First-principles data

Task: estimate the r²SCAN+U result for Mn3NaRb2F12 (space group P-1).
Answer: energy separation between the spin-up and spin-down valence band maxima 2.36 eV and spin splitting between the conduction band edges 1.89 eV

Task: estimate the r²SCAN+U result for V6O7F5 (space group Pm).
Answer: calculated width of the forbidden gap in the insulating spin sub-band 4.37 eV

Task: estimate the r²SCAN+U result for Na3MnSiO7B (space group P21/m).
Answer: electric field gradient (EFG) Vzz at manganese nuclei 1.50 ×10²¹ V/m², electric field gradient asymmetry η at the manganese nucleus 0.79, unsigned quadrupole coupling constant (QCC) of Mn 11.9 MHz, highest zero-field quadrupole resonance frequency of the Mn nuclei 3.27 MHz, electric field gradient (EFG) Vzz at silicon nuclei -0.44 ×10²¹ V/m² and electric field gradient asymmetry η at the silicon nucleus 0.05

Task: estimate the r²SCAN+rVV10 and r²SCAN result for wurtz-stannite GaCd2AgSe4.
Answer: conduction-band Fröhlich electron–phonon coupling constant 0.326, conduction-band polaron binding energy 8.2 meV, electron-polaron mass m_pol 0.10 mₑ, hole polaron binding energy 22 meV and effective longitudinal optical phonon frequency 25 meV

Q: What does r²SCAN give for Sn3InAu3 (space group R-3)?
A: The imaginary part of the interband dielectric function at 3 eV is 8.3 and the imaginary part of the interband dielectric function at 5 eV is 3.3.

Task: estimate the r²SCAN result for CmIO5 (space group C2/c).
Answer: electric field gradient (EFG) Vzz at iodine nuclei 28.1 ×10²¹ V/m², electric field gradient asymmetry η at the iodine nucleus 0.50, unsigned quadrupole coupling constant (QCC) of I 468 MHz and highest zero-field quadrupole resonance frequency of the I nuclei 134 MHz

Q: What does GGA-PBEsol give for wakefieldite (yttrium vanadate) ([001], [100] shear strain component = +4.5%)?
A: The strain energy per atom is 3.806 meV atom⁻¹ and the shear stress τ is 2.062 GPa.

Q: What does r²SCAN give for Al2Ni5Ti (space group I4/mmm)?
A: The DOS at the Fermi level is 0.34 per eV per atom.

Task: estimate the r²SCAN+rVV10 result for InTe3 (space group Cmcm).
Answer: magnetic moment per atom 0.0 μB per atom

Task: estimate the HSE06, as a correction to r²SCAN+rVV10 result for the (1 0 0) surface of ZnCu2GeTe2S2 (space group C2).
Answer: surface ionization energy (HSE06) 4.91 eV and HSE06 electron affinity of the most stable surface 4.10 eV

Q: What does r²SCAN give for the (1 0 1) surface of NbBa2O4 (space group I4/mmm) (terminated by a half layer of O, with Ba beneath)?
A: The tensile surface stress τ averaged over in-plane directions is 1.2 N/m.

Q: What does r²SCAN+rVV10 give for ReMo7S16 (space group Amm2)?
A: The shear modulus is 37 GPa and the tensile modulus is 90 GPa.